Simulation summary

At the r²SCAN+rVV10 with HSE06 band edges level, Fm-3m PbF2(111) on R-3c Ga2O3(0001) shows a VBO (film − the substrate) of -0.00503 eV and a CBO (film − the substrate) of 0.789 eV.
At the r²SCAN+rVV10 with HSE06 band edges level, Fm-3m RbBr(100) on Pna21 BeSiN2(010) shows a VBO (film − the substrate) of -1.21 eV and a CBO (film − the substrate) of -2.36 eV.
At the r²SCAN+rVV10 with HSE06 band edges level, the orthorhombic Si$_{2}$N$_{2}$O(110)/rhombohedral RbLuS$_{2}$(10$\bar{1}$4) heterojunction shows a VBO (film − the substrate) of -1.12 eV and a CBO (film − the substrate) of 2.30 eV.
At the r²SCAN+rVV10 with HSE06 band edges level, P-3m1 ZrSe2(0001) on Fddd Ag2SeO4(001) shows a VBO (film − the substrate) of 0.59 eV and a CBO (film − the substrate) of -0.60 eV.